Calculated properties

compound, space group, functional, result
IrSbTe, "P213, #198", r²SCAN, slope of the VB edge energy vs. temperature at T = 300 K in a fixed cell 0.18 meV/K; fixed-lattice zero-point renormalisation of the valence band edge 24 meV; fixed-lattice ΔE_VBM(300 K) 62 meV
BiRuS, "P21/c, #14", r²SCAN, slope of the CB edge energy vs. temperature at T = 300 K in a fixed cell -0.09 meV/K; ZPR_c at fixed lattice constants -19 meV; fixed-lattice ΔE_CBM(300 K) -36 meV